Computed values

## Fe2OsO6 (P-31m)
r2SCAN+U results
unit cell volume (Z = 1): 91.62 Å³

## Be$_4$Te$_5$Zn (Cmc2$_1$)
r²SCAN results
conventional cell volume (40 atoms): 949.6 Å³

## Au$_2$Mg$_3$Sc$_3$ (P-62m)
r²SCAN results
unit cell volume (8 atoms): 171.6 Å³

## Al2TeS2 (Cc)
r²SCAN results
cell volume (20 atoms): 494.5 Å³
volume per atom: 24.72 Å³

## CaGeZn (P6$_3$/mmc)
PET-OMat-S (machine-learned potential) results
unit cell volume: 130.6 Å³
number of formula units Z: 2
volume per atom: 21.77 Å³

## Al$_3$Ga$_2$InN$_6$ (Cm)
PBEsol results
unit cell volume: 275.6 Å³
number of atoms in the cell: 24
volume per atom: 11.48 Å³

## CaCuPdZn (R3m)
SOGGA results
volume of the conventional unit cell (hexagonal axes, 12 atoms): 226.6 Å³
volume per atom: 18.88 Å³

## AgGaSe$_2$ (P-4m2)
vdW-DF3-opt2 results
cell volume V: 99.99 Å³
number of formula units Z: 1

## CuNbO3 (C2/m)
HSE06 results
volume of the conventional unit cell (40 atoms): 561.8 Å³

## BeNaSb (P-6m2)
AM05 results
cell volume V: 70.99 Å³
number of atoms in the cell: 3
volume per atom: 23.66 Å³

## Al$_4$GaN$_5$ (R-3m)
r2SCAN+D3(BJ) results
unit cell volume (hexagonal axes): 251.1 Å³
number of formula units Z: 3

## Nb2Mo2O11 (R-3m)
PBE+D3(BJ) results
cell volume (hexagonal axes): 705.5 Å³
number of atoms in the cell: 45

## C3H2AgN3O3 (P21/c)
r2SCAN+rVV10 results
cell volume V: 498.7 Å³
number of atoms in the cell: 48

## Ca$_3$LaNi$_8$ (R3m)
r²SCAN results
unit cell volume (hexagonal axes, 36 atoms): 552.3 Å³

## stannite CdCu$_2$Se$_4$Sn (I-42m)
PET-MAD-S 1.6 (machine-learned potential) results
conventional cell volume (Z = 2): 393.6 Å³

## Al$_2$Os (I4/mmm)
PET-OMAD-S (machine-learned potential) results
unit cell volume (6 atoms): 82.70 Å³